Simulation summary

## rhombohedral Ag3AsSe3 [R3c], (11-20) surface
PET-MAD results
MLIP molecular adsorption energy of H2S (MLIP-relaxed structures): -0.73 eV

## rhombohedral MgNi2AsO6 [R3], neutral vacancy on the Ni sublattice (site 2 of 2), 40-atom cell, from the pure elements
DFT-LDA results
remark: doubtful: it includes the strain energy of another functional's geometry
E_f: 1.94 eV